crystal & case & theory & electronic heat capacity coefficient γ [mJ/(mol K²)] \\
\hline
B19 TiAu martensite & under biaxial strain of -3% in the (100) plane, other dimensions fixed & PBEsol+DMFT & 13.412 \\